r²SCAN+rVV10 predicts that RbKNaBr3 (P21/m) has a me* of 0.39 m_e.
r²SCAN+U+rVV10 predicts that MnFeI6 (C2/m) has a theoretical VBM–CBM gap of 0.00 eV.
PBEsol gives ordered In0.25Ga0.75P0.5As0.5 (P3m1) (remark: doubtful) a c-axis component of the lattice thermal conductivity tensor at 300 K of 10.12 W/m·K.
r²SCAN+U gives SrMnSi2O6 (C2/c) (for T = 300 K) a lattice thermal conductivity κL of 4.4 W/m·K, a lattice thermal conductivity without isotope scattering of 4.4 W/m·K, a polycrystalline lattice thermal conductivity (100 nm grain size) of 3.4 W/m·K, a thermal diffusivity of the lattice of 1.8 mm²/s, an isochoric heat capacity per unit volume of 2.37 MJ/(m³ K) and a mode-heat-capacity-weighted average anharmonic linewidth as a percentage of frequency of 1.9.
Boltzmann equation in r²SCAN, with Bi's mass set to 74.9 predicts that CaMn2Bi2 (P-3m1) (temperature: 300, mass of: Bi, mass: 74.9) (remark: without scattering by spins) has a κL along b at 300 K (r2SCAN, phonon BTE, modified mass for one element) of 4.00 W/m·K and a lattice thermal conductivity along the c axis at 300 K (BTE, r2SCAN, one element's mass modified) of 3.94 W/m·K.
r²SCAN+U gives LaCu3Pd4O12 (Im-3) a Pd 4d orbital occupancy per atom of 8.0, a Pd 4d-band center vs. EF (occupied states) of -4.37 eV, an O 2p orbital occupancy per atom of 4.9 and an O 2p-band center vs. EF (occupied states) of -3.98 eV.
r²SCAN+U predicts that LiGdMg2Mo6O16 (P3m1) has a G of 63 GPa and a Young's modulus of 165 GPa.
r²SCAN gives TiAuZnAl (Pmmm) a magnetic moment of 0.00 μB per atom.
r²SCAN+rVV10 predicts that Ba5SiO4Br6 (C2/c) has an electron effective mass for density of states calculations of 0.56 m_e, an effective density of states in the conduction band at 300 K of 1e+19 cm⁻³, a splitting between the lowest and second-lowest conduction bands of 0.14 eV, an effective hole mass of 5.0 m_e, a mh* (DOS) of 4.0 m_e and an effective density of states for holes at T = 300 K of 2e+20 cm⁻³.
a fit to the RPA's screening (on r²SCAN's bands) predicts that SrInAlTe4 (P4/nbm) has a range-separation parameter of the model dielectric function of 1.12 Å⁻¹.
r²SCAN with HSE06 band edges predicts that Al replacing Hf (AlHf) in ordered Hf0.25Zr0.75O2 (P1) has an E_ZPL (electron capture, initial charge 0) of 4.43 eV, a Franck–Condon relaxation energy on electron trapping by the 0 charge state of 1.20 eV, an average phonon energy for electron capture in charge state 0 of 56 meV, a lower bound on the HR factor for electron capture at charge 0 of 21.2 and a photoluminescence peak energy for radiative recombination of a conduction-band electron with the defect in charge state 0 of 3.23 eV.
r²SCAN+SOC predicts that electrons in Ca(HF2)2 (Fddd) has a maximum PF/τ at 300 K of 3.2 ×10¹⁰ W/(m K² s), a maximum PF/τ at 600 K of 8.9 ×10¹⁰ W/(m K² s) and a maximum PF/τ at 900 K of 16 ×10¹⁰ W/(m K² s).
r²SCAN predicts that Co4Al (I4/m) has a G of 70.8 GPa, a Young's modulus of 188 GPa, a ν of 0.33, a ρ of 7.69 g/cc, a bulk modulus −V(∂P/∂V) of 183 GPa and a universal elastic anisotropy index of 5.3.
r²SCAN gives Er4(Te4O10)(SO4)4 (P-1) (remark: 4f levels left out) an E_above_hull of 0.0 meV atom⁻¹, a ρ of 5.09 g/cc and an E_form (SOC) of -2.113 eV/atom.
r²SCAN predicts that TaW3 (R-3m) has a single-crystal elastic constant C11 of 463 GPa, a single-crystal elastic constant C12 of 199 GPa, a single-crystal elastic constant C13 of 214 GPa, a single-crystal elastic constant C33 of 438 GPa, a single-crystal elastic constant C44 of 141 GPa and a single-crystal elastic constant C14 of 16.9 GPa.
r²SCAN predicts that HfF4 (P21/c) has an average partial charge on hafnium by Bader partitioning of 2.97 e and an average partial charge on fluorine by Bader partitioning of -0.74 e.
r²SCAN+U predicts that RbCeIn2I6 (R3) has a size of the spin moment per cerium atom with spin-orbit interaction included of 1.02 μ_B and a total spin magnetization with SOC of 0.99 μB per formula unit.
r²SCAN predicts that Nb2Ru3Ge2 (R3m) has an average electronic permittivity εel of 27.46.
HSE06+SOC gives holes in Sr3SbN (P63/mmc) an absolute Seebeck coefficient S(T = 300 K) at doping level N = 1e+18 cm⁻³ of 323 uV/K, an absolute Seebeck coefficient S(T = 300 K) at doping level N = 1e+19 cm⁻³ of 147 uV/K and an absolute Seebeck coefficient S(T = 300 K) at doping level N = 1e+20 cm⁻³ of 51 uV/K.
r²SCAN+rVV10 with HSE06 band edges gives O vacancy in LaBiOSe2 (P4/nmm) (in the growth that favours it most) (remark: further charges may be stable; By its imaginary polar vibration the perfect crystal would distort at 0 K, and these numbers are for the undistorted form) a formation energy at the VBM for charge state +2 of -1.31 eV, a formation energy at the VBM for charge state +1 of -0.30 eV and a formation energy at the VBM for charge state 0 of 0.71 eV.
r²SCAN predicts that UFeAl2 (Cmcm) has a ρ of 8.49 g/cc, a signed distance to the hull of all other phases (positive above) of -11 meV atom⁻¹, a cohesion energy of 4.60 eV/atom and an electronic density of states at the Fermi level N(EF) of 0.51 per eV per atom.
r²SCAN+rVV10 predicts that BaMgS2 (Cmcm) has an electron effective mass for density of states calculations of 0.51 m_e, an effective density of states in the conduction band at 300 K of 9.2e+18 cm⁻³, a splitting between the lowest and second-lowest conduction bands of 1.11 eV, an effective hole mass of 0.94 m_e, a mh* (DOS) of 1.8 m_e and an effective density of states for holes at T = 300 K of 5.8e+19 cm⁻³.
r²SCAN gives Sr2Ag3In (Cm) a ratio of absorption cross-section to particle volume for a small sphere suspended in water at wavelengths of 400 to 700 nm of 30 μm²/μm³ and a ratio of absorption cross-section to particle volume for a small sphere suspended in water at wavelengths of 700 to 1350 nm of 5.6 μm²/μm³.
r²SCANh predicts that NbWO4 (Pbcn) (remark: the magnetic order is undecided) has a maximum local magnetic moment of 0.53 μ_B and a μ_0M_s of 0.00 T.